## SnSiO4 (C2)
PBEsol results
volume of the unit cell: 427.8 Å³
number of atoms in the cell: 24
volume per atom: 17.83 Å³

## TaAu4 (I4/m)
SG4 results
volume of the unit cell (Z = 2): 168.5 Å³

## Sc2SeTe2 (R-3m)
r2SCAN+rVV10 results
volume of the unit cell (hexagonal axes): 414.1 Å³
number of atoms in the cell: 15

## HfC2 (Cmmm)
r2SCAN results
volume of the unit cell (6 atoms): 61.85 Å³

## Rb2AgInF6 (Fm-3m)
WC results
volume of the unit cell (Z = 4): 711.0 Å³

## SrTaO3 (Imma)
MACE-MPA-0 (machine-learned potential) results
volume of the unit cell: 266.7 Å³
number of atoms in the cell: 20

## LaRh5Sb2 (Immm)
r2SCAN results
volume of the unit cell: 298.6 Å³
number of atoms in the cell: 16

## NbZnIn2 (P4/mmm)
PBEsol results
volume of the unit cell (4 atoms): 73.45 Å³
volume per atom: 18.36 Å³